DFT results

Formula	Symmetry	Theory	Result
Sr2HfO4	P42/ncm	DFT-r2SCAN	unit-cell volume 426.2 Å³; number of atoms in the cell 28; volume per atom 15.22 Å³
RbBaZrNbO6	R-3m	DFT-r2SCAN	unit-cell volume (hexagonal axes, 60 atoms) 844.2 Å³; volume per atom 14.07 Å³
In3AlGa2N5As	Cm	PET-OMat-S (machine-learned potential)	unit-cell volume (24 atoms) 367.8 Å³
Ti2Sn3O10	P-42_1m	r2SCAN+rVV10	unit-cell volume 340.2 Å³; number of atoms in the cell 30; volume per atom 11.34 Å³